| Compound | Space group | Theory | Result |
|---|---|---|---|
| Sc₅Pt₄Li | P4/mmm | MACE-MPA-0 (machine-learned potential) | unit-cell volume 182.6 Å³; number of atoms in the cell 10; volume per atom 18.26 Å³ |
| La₄Ge₃ | I4̄3d | r2SCAN | conventional cell volume (28 atoms) 828.8 Å³ |
| SbTeSe₃ | P2₁/m | r2SCAN | unit cell volume 307.7 Å³; number of atoms in the cell 10 |
| Ni₃Ti(PO₄)₄ | Pm | r2SCAN+U | unit cell volume 263.0 Å³; number of atoms in the cell 24; volume per atom 10.96 Å³ |
| LaScAl2O6 | Imm2 | PBEsol | unit cell volume (20 atoms) 204.2 Å³; volume per atom 10.21 Å³ |
| BiGe2Te4 | Cmcm | r2SCAN+rVV10 | conventional cell volume 810.6 Å³; number of formula units Z 4; volume per atom 28.95 Å³ |
| scheelite-type HfSiO₄ | - | PBE | volume of the conventional unit cell 239.0 Å³; number of atoms in the cell 24 |
| zinc-blende GaP | - | PBEsol | cell volume 160.9 Å³; number of formula units Z 4 |
| WAl₁₂ | Im3̄ | r2SCAN | cell volume (Z = 2) 428.5 Å³; volume per atom 16.48 Å³ |
| SnMoN2S | P3m1 | r2SCAN | conventional cell volume 77.75 Å³; number of formula units Z 1; volume per atom 15.55 Å³ |
| SrMnP | P4/nmm | PBEsol | unit-cell volume 128.9 Å³; number of formula units Z 2; volume per atom 21.48 Å³ |
| Sn₄Se₅S₃ | Cm | r2SCAN+D3(BJ)-ATM | unit-cell volume 608.6 Å³; number of formula units Z 2 |